Compound, Space group, Functional, Energy separation between the two highest valence bands [eV]
KCdScCl6, P-31c, r2SCAN+rVV10, 0.00
Ca2CuZn2P3, P63/mmc, r2SCAN, 0.00
C20H14Br2, P21/c, r2SCAN+rVV10, 0.00
YF3, Cmcm, r2SCAN, 0.04
Bi3OBr7, P3m1, r2SCAN+rVV10, 0.12
Ba5(BO3)3(CN), C2221, r2SCAN, 0.00
C4H6N2O4S, P-1, r2SCAN+rVV10, 0.00
SnSe, I4mm, r2SCAN+rVV10, 2.31
Ba3GeN, C2/m, r2SCAN+rVV10, 0.47
LuAgOTe, P4/nmm, r2SCAN, 0.03
Sr5Al2Si2N8, Pbcn, r2SCAN, 0.00
rossite (CaV2O6·4H2O), -, r2SCAN, 0.17
Ba2MgIn2As4, C2/m, r2SCAN+rVV10, 1.21
PbB2S4, Cccm, r2SCAN, 0.55
Ba2SrAl2P4, C2/m, r2SCAN+rVV10, 0.25
C4H8O2S2, P21/c, r2SCAN+rVV10, 0.00
RbBeGaBr4, P21/m, r2SCAN+rVV10, 0.16
K2H7P3O9, P-1, r2SCAN, 0.00
C11H13N2O5PZn, P21, r2SCAN+rVV10, 0.00
C12H14ClN5O4, P-1, r2SCAN+rVV10, 0.16
NaTbP4O12, P21/c, r2SCAN, 0.00
La3YTi4O14, R-3m, r2SCAN, 0.00
Ba3SrSb2O9, P-3m1, r2SCAN, 0.00
CuScTe2, P3m1, r2SCAN+rVV10, 0.00
RbAuPSe2S, C2/m, r2SCAN+rVV10, 0.17
CsTl2NbS4, I-42m, r2SCAN+rVV10, 0.24
LaCuSe2, P21/c, r2SCAN, 0.06
Sr2GeCl6, P21/c, r2SCAN+rVV10, 0.00
InGe2NbO8, I-4m2, r2SCAN, 0.05
CaAl6(SO4)4(OH)12, R-3m, r2SCAN+rVV10, 0.00
silver indium diphosphate, P21/c, r2SCAN, 0.00
Ba2SrB2S6, C2/m, r2SCAN+rVV10, 0.01